Cr4Ga2CN (P-3m1)
functional: r2SCAN meta-GGA
share of sunlight that a flat surface absorbs: 48 %
transmittance of daylight through a film 200 nm thick: 0.00 %
plasmonic quality −ε1/ε2 at 555 nm: 0.00
reflectance at 555 nm: 49 %